With r2SCAN+rVV10, we obtain for α-gold monoselenide (AuSe) (C2/m) an energy above hull of 0.0 meV/atom, a cohesive energy of 3.34 eV/atom, a states at Fermi level of 0.10 per eV per atom, an unenhanced Sommerfeld coefficient of 0.48 mJ/(mol K²), a density of 9.75 g/cm³ and a formation energy with spin-orbit coupling of -0.082 eV/atom. In experiments on AuSe (monoclinic, C2/m), the formation enthalpy is -7.9 kJ/mol (298 K). Calculations on monoclinic IrY2GeSi (C2/m) with r²SCAN yield an energy above hull of 25 meV/atom, a cohesive energy of 5.85 eV/atom, a states at Fermi level of 0.40 per eV per atom, an unenhanced Sommerfeld coefficient of 4.70 mJ/(mol K²), a density of 7.82 g/cm³ and a formation energy with spin-orbit coupling of -1.064 eV/atom. With r²SCAN, we obtain for Ca2Au3Bi (Pmm2) an energy above hull of 58 meV/atom, a cohesive energy of 3.52 eV/atom, a states at Fermi level of 0.34 per eV per atom, an unenhanced Sommerfeld coefficient of 4.80 mJ/(mol K²), a density of 10.05 g/cm³ and a formation energy with spin-orbit coupling of -0.718 eV/atom. Calculations on zeta-V4C3 with r²SCAN yield an energy above hull of 60 meV/atom, a cohesive energy of 6.51 eV/atom, a states at Fermi level of 0.42 per eV per atom, an unenhanced Sommerfeld coefficient of 7.00 mJ/(mol K²) and a density of 5.86 g/cm³. Calculations on ZrTi3Co4 (P4/mmm) with r²SCAN yield an energy above hull of 32 meV/atom, a cohesive energy of 5.19 eV/atom, a states at Fermi level of 0.58 per eV per atom, an unenhanced Sommerfeld coefficient of 10.88 mJ/(mol K²) and a density of 6.90 g/cm³. Calculations on tetragonal Ru3TiHf2 (P4/mmm) with r²SCAN yield an energy above hull of 26 meV/atom, a cohesive energy of 6.88 eV/atom, a states at Fermi level of 0.20 per eV per atom, an unenhanced Sommerfeld coefficient of 2.88 mJ/(mol K²), a density of 12.2 g/cm³ and a formation energy with spin-orbit coupling of -0.836 eV/atom. With r²SCAN, we obtain for tetragonal Rh4YLa2As3 (P-4m2) an energy above hull of 88 meV/atom, a cohesive energy of 5.32 eV/atom, a states at Fermi level of 0.53 per eV per atom, an unenhanced Sommerfeld coefficient of 12.4 mJ/(mol K²) and a density of 8.46 g/cm³. Calculations on rhombohedral CuAg7F12 (R-3) with r²SCAN yield an energy above hull of 73 meV/atom, a cohesive energy of 3.01 eV/atom, a states at Fermi level of 0.26 per eV per atom, an unenhanced Sommerfeld coefficient of 12.4 mJ/(mol K²) and a density of 6.09 g/cm³. With r²SCAN, we obtain for orthorhombic PtRh6Mo2 (Fmmm) an energy above hull of 72 meV/atom, a cohesive energy of 5.69 eV/atom, a states at Fermi level of 0.95 per eV per atom, an unenhanced Sommerfeld coefficient of 20.16 mJ/(mol K²), a density of 13.01 g/cm³ and a formation energy with spin-orbit coupling of -0.183 eV/atom. With r²SCAN, we obtain for TaNiP (P21/m) an energy above hull of 59 meV/atom, a cohesive energy of 6.08 eV/atom, a states at Fermi level of 0.50 per eV per atom, an unenhanced Sommerfeld coefficient of 3.57 mJ/(mol K²), a density of 11.7 g/cm³ and a formation energy with spin-orbit coupling of -0.749 eV/atom. With r²SCAN, we obtain for orthorhombic In5Au3Sr2 (Cmc21) an energy above hull of 13 meV/atom, a cohesive energy of 3.18 eV/atom, a states at Fermi level of 0.39 per eV per atom, an unenhanced Sommerfeld coefficient of 9.1 mJ/(mol K²), a density of 9.09 g/cm³ and a formation energy with spin-orbit coupling of -0.604 eV/atom. Calculations on LaNi3Ir2 (P6/mmm) with r²SCAN yield an energy above hull of 0.0 meV/atom, a cohesive energy of 5.76 eV/atom, a states at Fermi level of 0.72 per eV per atom, an unenhanced Sommerfeld coefficient of 10.20 mJ/(mol K²), a density of 12.54 g/cm³ and a formation energy with spin-orbit coupling of -0.410 eV/atom. Calculations on tetragonal Al3Ru2Mg (P4/mmm) with r²SCAN yield an energy above hull of 70 meV/atom, a cohesive energy of 4.75 eV/atom, a states at Fermi level of 0.21 per eV per atom, an unenhanced Sommerfeld coefficient of 2.94 mJ/(mol K²) and a density of 5.78 g/cm³. Calculations on cubic PtPd6Mn (Fm-3m) with r²SCAN yield an energy above hull of 0.0 meV/atom, a cohesive energy of 4.41 eV/atom, a states at Fermi level of 0.98 per eV per atom, an unenhanced Sommerfeld coefficient of 18.56 mJ/(mol K²), a density of 12.35 g/cm³ and a formation energy with spin-orbit coupling of -0.222 eV/atom. Calculations on MgIr2Sn (P4/mmm) with r²SCAN yield an energy above hull of 25 meV/atom, a cohesive energy of 5.16 eV/atom, a states at Fermi level of 0.31 per eV per atom, an unenhanced Sommerfeld coefficient of 2.96 mJ/(mol K²), a density of 13.88 g/cm³ and a formation energy with spin-orbit coupling of -0.330 eV/atom. With r²SCAN, we obtain for Ti2CoIr2AgAl2 (P-4m2) an energy above hull of 100 meV/atom, a cohesive energy of 5.51 eV/atom, a states at Fermi level of 0.56 per eV per atom, an unenhanced Sommerfeld coefficient of 10.56 mJ/(mol K²), a density of 10.13 g/cm³ and a formation energy with spin-orbit coupling of -0.706 eV/atom. With r²SCAN, we obtain for Ce3Ni2Si8 (Cmmm) an energy above hull of 55 meV/atom, a cohesive energy of 5.13 eV/atom, a states at Fermi level of 0.51 per eV per atom, an unenhanced Sommerfeld coefficient of 15.7 mJ/(mol K²) and a density of 5.58 g/cm³. With r²SCAN, we obtain for Sr4Si23 (Pm-3n) an energy above hull of 87 meV/atom, a cohesive energy of 4.34 eV/atom, a states at Fermi level of 0.43 per eV per atom, an unenhanced Sommerfeld coefficient of 27.5 mJ/(mol K²) and a density of 3.07 g/cm³. With r²SCAN, we obtain for Sc2TeSe (R3m) an energy above hull of 43 meV/atom, a cohesive energy of 4.78 eV/atom, a states at Fermi level of 0.12 per eV per atom, an unenhanced Sommerfeld coefficient of 1.16 mJ/(mol K²), a density of 5.43 g/cm³ and a formation energy with spin-orbit coupling of -1.563 eV/atom. With r²SCAN, we obtain for tetragonal Ir2VNbCa (I-4m2) an energy above hull of 67 meV/atom, a cohesive energy of 5.98 eV/atom, a states at Fermi level of 0.62 per eV per atom, an unenhanced Sommerfeld coefficient of 7.25 mJ/(mol K²), a density of 9.72 g/cm³ and a cohesive energy with spin-orbit coupling of 5.66 eV/atom. With r²SCAN, we obtain for triclinic Au4AgPd (P-1) an energy above hull of 17 meV/atom, a cohesive energy of 3.52 eV/atom, a states at Fermi level of 0.28 per eV per atom, an unenhanced Sommerfeld coefficient of 3.96 mJ/(mol K²), a density of 16.27 g/cm³ and a formation energy with spin-orbit coupling of -0.076 eV/atom. Calculations on CmTc2O8 (Fm-3m) with r²SCAN yield an energy above hull of 0.0 meV/atom, a cohesive energy of 5.53 eV/atom, a states at Fermi level of 0.40 per eV per atom, an unenhanced Sommerfeld coefficient of 1.14 ×10⁻⁴ k_B/K per atom, a density of 4.30 g/cm³ and a net moment of 6.35 μB per formula unit. Calculations on tetragonal Sn4Ir3NiBa2 (P-4m2) with r²SCAN yield an energy above hull of 55 meV/atom, a cohesive energy of 4.75 eV/atom, a states at Fermi level of 0.74 per eV per atom, an unenhanced Sommerfeld coefficient of 17.3 mJ/(mol K²), a density of 9.91 g/cm³ and a formation energy with spin-orbit coupling of -0.428 eV/atom. Calculations on Ga (Cmcm) with r²SCAN yield an energy above hull of 81 meV/atom, a cohesive energy of 2.76 eV/atom, a states at Fermi level of 0.31 per eV per atom, an unenhanced Sommerfeld coefficient of 0.72 mJ/(mol K²) and a density of 6.39 g/cm³. Experimentally, Ga (Cmce) has a cohesive energy of 272 kJ/mol and a Sommerfeld coefficient of 0.63 mJ/(mol K²) (low-temperature specific heat). Experimentally, Ga (orthorhombic, Cmce) has a density of 5.904 g/cm³. With r²SCAN, we obtain for orthorhombic PuU3N4 (Cmmm) an energy above hull of 8 meV/atom, a cohesive energy of 6.38 eV/atom, a states at Fermi level of 0.64 per eV per atom, an unenhanced Sommerfeld coefficient of 12.00 mJ/(mol K²), a density of 14.14 g/cm³ and a formation energy with spin-orbit coupling of -1.577 eV/atom. With r²SCAN, we obtain for tetragonal AgCuCa2 (P4/mmm) an energy above hull of 78 meV/atom, a cohesive energy of 2.86 eV/atom, a states at Fermi level of 0.76 per eV per atom, an unenhanced Sommerfeld coefficient of 7.20 mJ/(mol K²) and a density of 4.44 g/cm³. Calculations on orthorhombic Ga5Ba2Ge (Cmcm) with r²SCAN yield an energy above hull of 67 meV/atom, a cohesive energy of 3.26 eV/atom, a states at Fermi level of 0.30 per eV per atom, an unenhanced Sommerfeld coefficient of 5.68 mJ/(mol K²) and a density of 5.77 g/cm³. Calculations on tetragonal Pd9Hf2Y (P4/mmm) with r²SCAN yield an energy above hull of 0.0 meV/atom, a cohesive energy of 5.38 eV/atom, a states at Fermi level of 0.12 per eV per atom, an unenhanced Sommerfeld coefficient of 3.4 mJ/(mol K²), a density of 11.99 g/cm³ and a formation energy with spin-orbit coupling of -0.896 eV/atom. Calculations on trigonal GaZn2Au2Y (P-3m1) with r²SCAN yield an energy above hull of 82 meV/atom, a cohesive energy of 3.27 eV/atom, a states at Fermi level of 0.34 per eV per atom, an unenhanced Sommerfeld coefficient of 4.80 mJ/(mol K²), a density of 10.32 g/cm³ and a formation energy with spin-orbit coupling of -0.497 eV/atom. With r2SCAN+rVV10, we obtain for Sr2CoRuSi2 (P-4m2) an energy above hull of 21 meV/atom, a cohesive energy of 4.71 eV/atom, a states at Fermi level of 0.48 per eV per atom, an unenhanced Sommerfeld coefficient of 6.84 mJ/(mol K²) and a density of 4.58 g/cm³. Calculations on Ti2Rh2In3 (R-3m) with r²SCAN yield an energy above hull of 63 meV/atom, a cohesive energy of 4.43 eV/atom, a states at Fermi level of 0.49 per eV per atom, an unenhanced Sommerfeld coefficient of 8.12 mJ/(mol K²) and a density of 8.40 g/cm³. Calculations on tetragonal Bi2Y (I4/mcm) with r2SCAN+rVV10 yield an energy above hull of 112 meV/atom, a cohesive energy of 3.79 eV/atom, a states at Fermi level of 0.39 per eV per atom, an unenhanced Sommerfeld coefficient of 2.79 mJ/(mol K²), a density of 8.99 g/cm³ and a formation energy with spin-orbit coupling of -0.626 eV/atom.